First-principles data

[HSE06] AgSiP in R3m: ε(0) = 11.2
[PET-OMat-S (machine-learned potential)] HfTiSi in R3m: C11 = 105.9 GPa, C12 = 109.5 GPa, C13 = 77.99 GPa, C33 = 168.1 GPa, C44 = 79.83 GPa
[r²SCAN] Tl2Cu5O8 in Immm: mass density = 6.70 g/cm3, atomization energy per atom = 3.73 eV/atom
[r²SCAN] Na₃BiOsVO₈ in P1: theoretical energy gap = 1.00 eV
[r²SCAN] K6ZnS4 in P63mc, -1.5% uniaxial strain along [11-20]: theoretical energy gap = 2.50 eV
[PBE+D3] S4O5F8 in P1: mass density = 2.11 g/cm3
[r2SCAN with independent particles and HSE06's gap, where absorption reaches 1 per μm] c-BAs, gap: HSE06, wavelength: 589, thickness: 500 (remark: by direct transitions alone, 2.28 eV above the indirect gap): photon energy at which the absorption coefficient reaches 1 μm⁻¹ = 4.11 eV
[r²SCAN] Sr₂BiVO₆ in Cmc2₁: enthalpy of formation = -2.68 eV/atom
[PBE] NaF₃ in R-3m: enthalpy of formation = -1.39 eV/atom
[PBE] AgAlSiO₄ in I-4: atomic volume = 13.9 Å³/atom
[PBEsol] La₄Pt₃ in I-43d: net spin moment = 0.00 Bohr magnetons per atom
[HSE06] AgPb7I16 in C2/m: theoretical energy gap = 0.44 eV